First-principles data

- RhZrTe4 (P-3m1): r2SCAN+rVV10 density 7.13 g/cm³, energy above competing phases 23 meV/atom, cohesive energy 4.38 eV/atom, states at Fermi level 0.37 per eV per atom
- intermetallic Tm₃Lu (P6₃/mmc): r²SCAN density 9.33 g/cm³, states at Fermi level 0.84 per eV per atom
- Zn₁₁Mn₆Fe₆O₃₂ (zinc manganese iron oxide) (C2/m): r2SCAN+U density 5.43 g/cm³, energy above competing phases 20 meV/atom
- Pt₂Co₅NiGe₄ (platinum cobalt nickel germanide) (Fmm2): GGA-PBEsol density 11.24 g/cm³, mean distance to the nearest neighbour 2.350 Å, lattice constant a 7.140 Å, lattice constant b 7.147 Å, lattice constant c 11.97 Å, mean distance from Ni to its 9 nearest neighbours 2.466 Å
- Sr₂Fe₄GeP₃ (Amm2): r²SCAN density 5.13 g/cm³
- glassy Sn₀.₀₉Sb₀.₁₆Se₀.₇₅: r2SCAN+rVV10 (remark: a learned potential made the glass) density 4.87 g/cm³
- AlMo₂N₅ (aluminum molybdenum nitride) (P3̄): r²SCAN density 4.25 g/cm³, energy above competing phases 49 meV/atom, cohesive energy 5.54 eV/atom
- Ni₂Ga₂Sb (nickel gallium antimonide) (P3m1): r²SCAN density 8.18 g/cm³, cohesive energy 3.70 eV/atom, states at Fermi level 0.501 per eV per atom
- a-SnO2-Ga2O3-SiO2 (molar ratio 77.9:16.3:5.8): r2SCAN+rVV10 (remark: a learned potential made the glass) density 6.001 g/cm³, Young's modulus 115.791 GPa, mean coordination of the cations 5.486, mean bond length 2.014 Å, formation energy -1.847 eV/atom
- CoPd₅Pb₂Bi₂Se₄ (P1): r²SCAN density 9.36 g/cm³, energy above competing phases 44 meV/atom, cohesive energy 3.62 eV/atom, states at Fermi level 0.29 per eV per atom
- BaNi₂TiO₆ (barium nickel titanium oxide) (C2/m): r2SCAN+U density 5.39 g/cm³, energy above competing phases 98 meV/atom, states at Fermi level 0.05 per eV per atom
- LaMoN₃ (lanthanum molybdenum nitride) (C2/c): r²SCAN density 5.63 g/cm³, cohesive energy 5.89 eV/atom
- Sr₄LaO(BO₃)₃ (Cm): r²SCAN density 4.31 g/cm³, energy above competing phases 9 meV/atom, cohesive energy 6.39 eV/atom
- Y₂Mg₃As₂P₂ (Pm): r2SCAN+rVV10 density 3.68 g/cm³, energy above competing phases 84 meV/atom, cohesive energy 4.23 eV/atom
- intermetallic Fe₂Ni₉Pb (P4/mmm): r²SCAN density 10.00 g/cm³, mean distance to the nearest neighbour 2.477 Å, lattice constant a 3.610 Å, lattice constant c 10.79 Å, mean distance from the Pb site to its 12 nearest neighbours 2.658 Å
- intermetallic Sr₆ZnAl (Cmmm): r²SCAN density 3.009 g/cm³, mean distance to the nearest neighbour 3.562 Å
- BiFeO₃ (bismuth iron oxide) (Pm): r2SCAN+U (remark: elastically unstable) density 7.66 g/cm³; vs measured: BiFeO3 (rhombohedral R3c): density 8.33 g/cm³ (powder, X-ray density, XRD Rietveld)
- intermetallic SrCuIn₅ (Cmcm): r²SCAN density 6.68 g/cm³, energy above competing phases 33 meV/atom, cohesive energy 2.81 eV/atom, states at Fermi level 0.31 per eV per atom
- CrP (chromium phosphide) (Cmcm): GGA-PBEsol density 6.004 g/cm³, mean distance to the nearest neighbour 2.232 Å, lattice constant a 2.969 Å, lattice constant b 7.954 Å, lattice constant c 3.887 Å, mean distance from the P site to its 2 nearest neighbours 2.262 Å; vs measured: CrP (MnP type, Pnma): density 5.46 g/cm³ (powder, direct density measurement)
- intermetallic SrCoPd (Pnma): r²SCAN density 6.40 g/cm³, energy above competing phases 354 meV/atom, cohesive energy 3.59 eV/atom, states at Fermi level 0.39 per eV per atom
- Cd₃GeS₃Te (Amm2): r²SCAN density 4.989 g/cm³, mean distance to the nearest neighbour 2.586 Å, lattice constant a 4.164 Å, lattice constant b 9.436 Å, lattice constant c 10.74 Å, mean distance from the Ge site to its 6 nearest neighbours 2.969 Å
- Na₂Cu₂HfS₄ (sodium copper hafnium sulfide) (C2/m): r2SCAN+rVV10 density 4.91 g/cm³, energy above competing phases 7 meV/atom, cohesive energy 4.50 eV/atom
- AuCrS₂ (gold chromium sulfide) (P6₃/mmc): r²SCAN density 6.74 g/cm³, energy above competing phases -61 meV/atom, cohesive energy 3.96 eV/atom
- intermetallic RbLi₂Bi (Pmmn): HSE density 4.103 g/cm³, mean distance to the nearest neighbour 3.039 Å, lattice constant a 4.874 Å, lattice constant b 7.450 Å, lattice constant c 6.874 Å, mean distance from the Rb site to its 12 nearest neighbours 3.889 Å